Calculated properties

AgCu3Mo2Te8 (C2); r²SCAN; shear modulus G 12 GPa; Young's modulus E 30 GPa
CaMnO2Cl (C2/m); r²SCAN+U; electric field gradient V_zz at Ca 2.28 ×10²¹ V/m²; η_Q(Ca) 0.46; modulus of the calcium nuclear quadrupole coupling e²Qq/h 2.25 MHz; position of the highest-frequency peak in the calcium NQR spectrum 0.471 MHz; electric field gradient V_zz at Mn -2.61 ×10²¹ V/m²; η_Q(Mn) 0.02
AgZn3GaS5 (P1), holes; r²SCAN + spin-orbit coupling; (S²σ/τ)_max at T = 300 K 7.3 ×10¹⁰ W/(m K² s); (S²σ/τ)_max at T = 600 K 17 ×10¹⁰ W/(m K² s); (S²σ/τ)_max at T = 900 K 21 ×10¹⁰ W/(m K² s)
HgBeSe2 (I-42d); Boltzmann equation in r²SCAN; proportion of κ_L due to wave-like phonon tunnelling at 300 K (Boltzmann equation, r2SCAN) 8.34 %; κ_L anisotropy (max/min) at 300 K from the r²SCAN phonon BTE 1.10; r2SCAN BTE phonon thermal conductivity κ_ph in the direction of poorest heat conduction at 300 K 1.41 W/(m K); mean phonon Γ/ω at 300 K (r2SCAN BTE) 3.19 %; Tr(κ_L)/3 at 300 K from DFT (r2SCAN) and the Boltzmann transport equation 1.51 W/(m K)
IrPTe (Pbca); HSE06 + spin-orbit coupling; thermoelectric power of the undoped crystal at 900 K with density-of-states scattering -548 μV K⁻¹
ZnSe(100) covered by cubic PbTiO3(100); r²SCAN+rVV10; ideal work of separation 1.07 J m⁻²; minimum interfacial distance 1.94 angstrom; interface dipole potential step ΔV -0.429 eV
Zr6Fe16Si7 (I4/mmm); r²SCAN, at 300 K with vibrations; equilibrium volume at 300 K (r2SCAN + phonons) 13.78 A^3/atom
BaSrTi2O6(110) [perovskite (100)] covered by ZnCr2O4(100); r²SCAN+rVV10; ideal work of separation 2.14 J m⁻²; minimum interfacial distance 1.90 angstrom; interface dipole potential step ΔV 1.44 eV
LaMgInSn (Pmmm); r²SCAN; shear modulus G 32.3 GPa; Young's modulus E 80.4 GPa; Poisson coefficient 0.24; calculated density 6.13 g/cm^3; B 51.7 GPa; A^U 0.11
LaGaSe2 (Pmc21); r²SCAN+rVV10; calculated minimum direct band gap 1.39 eV
ScAlPo3 (Ama2); r²SCAN+rVV10; formation energy per atom -0.67 eV per atom
LaIn3Te4 (R-3m); r²SCAN+rVV10; DOS at E_F 0.20 per eV per atom